| formula | space group | system | theory | remark | result |
|---|---|---|---|---|---|
| WAlB | Cmcm | conduction electrons | r²SCAN + spin-orbit coupling | The undoped crystal's own electrons and holes change the coefficient by 10 μV/K or more up to 10²¹ per cm³ at 300 K, up to 10²¹ at 600 K and up to 10²¹ at 900 K, and the second set's often at heavier doping and lower temperature too. Those values hang on the overlap, and on giving electrons and holes the same relaxation time. r2SCAN can close a real gap. HSE06 gives these bands no gap | thermoelectric power (TEP) at 600 K with doping of 1e+18 per cubic centimetre -22 μV/K; thermoelectric power (TEP) at 600 K with doping of 1e+19 per cubic centimetre -22 μV/K; thermoelectric power (TEP) at 600 K with doping of 1e+20 per cubic centimetre -22 μV/K; thermoelectric power (TEP) at 600 K with doping of 1e+21 per cubic centimetre -25 μV/K |
| BiScO₄(010) surface | Cmmm | against: water | r²SCAN+rVV10 | - | surface semi-local DFT ionization potential (IP) 7.77 eV; surface semi-local DFT electron affinity (EA) 7.00 eV |
| AgCu2PSe4 | I-42m | - | r2SCAN | - | average high-frequency dielectric constant ε∞ 11.53 |
| Ca₃Mg₂Ni₂As₄ | P3̄m1 | - | r2SCAN | - | PDOS(EF) of calcium 3d orbitals per eV per atom of Ca 0.13; PDOS(EF) of nickel 3d orbitals per eV per atom of Ni 1.17; PDOS(EF) of arsenic 4s orbitals per eV per atom of As 0.008; PDOS(EF) of arsenic 4p orbitals per eV per atom of As 0.27 |
| TiW₂Cr | F4̄3m | - | r2SCAN | - | real part of the dielectric function at 633 nm 3.3; imaginary part of the dielectric function at 633 nm 27 |
| beta-Si₃N₄ | - | (P(Si)–P(Si)) defect complex | HSE06 | some electrons of P_Si–P_Si(-4) may be the host's own; P_Si–P_Si(-4) may not be converged | metastable E(4−/3−) - E_VBM 4.86 eV; metastable E_CBM - E(4−/3−) 0.91 eV |
| BaMg₂BiSb | P3m1 | - | r²SCAN+rVV10 shifted to the HSE06 gap | - | static index of refraction (electronic only) 3.15; ion-clamped dielectric constant 9.89; n(589 nm) 4.27; static electronic birefringence 0.041; Δn(589 nm) 0.387; direct absorption onset at α = 1 μm⁻¹ 1.68 eV |
| LaSc₂ZrO | P4/mmm | - | r2SCAN | - | reflectivity (450 nm) 56 %; reflectivity (550 nm) 60 %; reflectivity (633 nm) 59 %; reflectivity (650 nm) 59 % |